First-principles data

| compound | symmetry | functional | remark | result |
|---|---|---|---|---|
| Mg8Pd2In | C2/m, No. 12 | r2SCAN | - | ΔE_hull 59 meV/atom; cohesive energy 2.50 eV atom⁻¹; D(EF) 0.33 per eV per atom; γ_band 8.5 mJ/(mol K²); ρ_calc 3.72 g/cm^3 |
| La2AgAl3 | P63/mmc, No. 194 | r2SCAN | - | ΔE_hull 11 meV/atom; cohesive energy 4.06 eV atom⁻¹; D(EF) 0.52 per eV per atom; γ_band 7.38 mJ/(mol K²); ρ_calc 5.78 g/cm^3 |
| La2NiRhZn4 | Amm2, No. 38 | r2SCAN | - | ΔE_hull 12 meV/atom; cohesive energy 3.48 eV atom⁻¹; D(EF) 0.48 per eV per atom; γ_band 9.04 mJ/(mol K²); ρ_calc 7.65 g/cm^3 |
| Y2CoPdAl4 | Amm2, No. 38 | r2SCAN | - | ΔE_hull 46 meV/atom; cohesive energy 4.59 eV atom⁻¹; D(EF) 0.61 per eV per atom; γ_band 11.44 mJ/(mol K²); ρ_calc 5.07 g/cm^3 |
| Ba2RhPdZn6 | Fm-3m, No. 225 | r2SCAN | - | ΔE_hull 38 meV/atom; cohesive energy 2.62 eV atom⁻¹; D(EF) 0.31 per eV per atom; γ_band 7.4 mJ/(mol K²); ρ_calc 6.28 g/cm^3 |
| Sr2GaGe | Amm2, No. 38 | r2SCAN | - | ΔE_hull 15 meV/atom; cohesive energy 3.22 eV atom⁻¹; D(EF) 0.34 per eV per atom; γ_band 3.20 mJ/(mol K²); ρ_calc 4.42 g/cm^3 |
| Mn2FeGe | P4/mmm, No. 123 | r2SCAN | - | ΔE_hull 28 meV/atom; cohesive energy 3.86 eV atom⁻¹; D(EF) 0.59 per eV per atom; γ_band 5.56 mJ/(mol K²); ρ_calc 7.53 g/cm^3 |
| Cu4Te3S | Pmn21, No. 31 | r2SCAN | - | ΔE_hull 41 meV/atom; cohesive energy 3.27 eV atom⁻¹; D(EF) 0.69 per eV per atom; γ_band 13.04 mJ/(mol K²); ρ_calc 6.13 g/cm^3; formation energy with SOC -0.100 eV atom⁻¹ |
| BaPd8P4 | I4/m | r2SCAN | - | ΔE_hull 0.0 meV/atom; cohesive energy 4.40 eV atom⁻¹; D(EF) 0.39 per eV per atom; γ_band 12.1 mJ/(mol K²); ρ_calc 8.20 g/cm^3 |
| MgTaPt6 | P4/mmm, No. 123 | r2SCAN | - | ΔE_hull 0.0 meV/atom; cohesive energy 6.24 eV atom⁻¹; D(EF) 0.48 per eV per atom; γ_band 9.04 mJ/(mol K²); ρ_calc 18.57 g/cm^3; formation energy with SOC -0.742 eV atom⁻¹ |
| BaPt2P | I41/amd, No. 141 | r2SCAN+rVV10 | - | ΔE_hull 22 meV/atom; cohesive energy 5.49 eV atom⁻¹; D(EF) 0.30 per eV per atom; γ_band 2.88 mJ/(mol K²); ρ_calc 8.97 g/cm^3; formation energy with SOC -0.953 eV atom⁻¹ |
| Ca8Pd2Sb | C2/m, No. 12 | r2SCAN | - | ΔE_hull 105 meV/atom; cohesive energy 2.98 eV atom⁻¹; D(EF) 0.55 per eV per atom; γ_band 14.3 mJ/(mol K²); ρ_calc 3.17 g/cm^3; formation energy with SOC -0.491 eV atom⁻¹ |
| NdCuSn | P63mc, No. 186 | r2SCAN | 4f levels left out | ΔE_hull 0.0 meV/atom; D(EF) 0.14 per eV per atom; γ_band 1.02 mJ/(mol K²); ρ_calc 7.78 g/cm^3; formation energy with SOC -0.654 eV atom⁻¹ |
| U2Ti3Si4 | P21/c | r2SCAN | - | ΔE_hull 0.0 meV/atom; cohesive energy 5.50 eV atom⁻¹; D(EF) 0.81 per eV per atom; γ_band 17.28 mJ/(mol K²); ρ_calc 7.64 g/cm^3; formation energy with SOC -0.666 eV atom⁻¹ |
| Pt12AuSb3 | P4/mmm | r2SCAN | - | ΔE_hull 70 meV/atom; cohesive energy 5.08 eV atom⁻¹; D(EF) 0.40 per eV per atom; γ_band 15.0 mJ/(mol K²); ρ_calc 18.28 g/cm^3; formation energy with SOC -0.093 eV atom⁻¹ |
| SmAsS | Pnma, No. 62 | r2SCAN | - | ΔE_hull 0.0 meV/atom; D(EF) 0.006 per eV per atom; γ_band 0.042 mJ/(mol K²); ρ_calc 6.50 g/cm^3 |
| Na2NiInO4 | P2/m, No. 10 | r2SCAN+U | - | ΔE_hull 65 meV/atom; D(EF) 0.12 per eV per atom; γ_band 2.32 mJ/(mol K²); ρ_calc 5.27 g/cm^3 |
| ScHfGe | P4/nmm, No. 129 | r2SCAN | - | ΔE_hull 79 meV/atom; cohesive energy 5.45 eV atom⁻¹; D(EF) 0.55 per eV per atom; γ_band 3.87 mJ/(mol K²); ρ_calc 8.01 g/cm^3; formation energy with SOC -0.697 eV atom⁻¹ |
| RhPd4Ag | Fddd, No. 70 | r2SCAN | - | ΔE_hull 75 meV/atom; cohesive energy 4.07 eV atom⁻¹; D(EF) 0.71 per eV per atom; γ_band 10.02 mJ/(mol K²); ρ_calc 11.63 g/cm^3 |
| SrPdSn2Si | I4mm, No. 107 | r2SCAN | - | ΔE_hull 32 meV/atom; cohesive energy 3.96 eV atom⁻¹; D(EF) 0.30 per eV per atom; γ_band 3.60 mJ/(mol K²); ρ_calc 6.50 g/cm^3; formation energy with SOC -0.544 eV atom⁻¹ |
| Y4Pd3Ge | Pmm2 | r2SCAN | - | ΔE_hull 24 meV/atom; cohesive energy 5.01 eV atom⁻¹; D(EF) 0.68 per eV per atom; γ_band 12.80 mJ/(mol K²); ρ_calc 6.85 g/cm^3 |
| LiPb2SbSe4 | Imma | r2SCAN+rVV10 | - | ΔE_hull 30 meV/atom; cohesive energy 3.34 eV atom⁻¹; D(EF) 0.002 per eV per atom; γ_band 0.032 mJ/(mol K²); ρ_calc 6.93 g/cm^3; formation energy with SOC -0.613 eV atom⁻¹ |
| ScIn2Sn | P4/mmm, No. 123 | r2SCAN | - | ΔE_hull 38 meV/atom; cohesive energy 3.37 eV atom⁻¹; D(EF) 0.45 per eV per atom; γ_band 4.24 mJ/(mol K²); ρ_calc 7.02 g/cm^3; formation energy with SOC -0.346 eV atom⁻¹ |
| MgMn2Se4 | Fd-3m | r2SCAN | - | ΔE_hull 54 meV/atom; cohesive energy 3.54 eV atom⁻¹; D(EF) 0.44 per eV per atom; γ_band 7.28 mJ/(mol K²); ρ_calc 4.69 g/cm^3 |